| formula | space group | functional | result |
|---|---|---|---|
| Co₈IrS₈ | Fm3̄m | DFT (r2SCAN) | unit cell volume 945.9 Å³; number of formula units Z 4; volume per atom 13.91 Å³ |
| La₆Cu₂SiGeSe₁₄ | P3 | DFT (r2SCAN) | unit-cell volume 620.1 Å³; number of formula units Z 1; volume per atom 25.84 Å³ |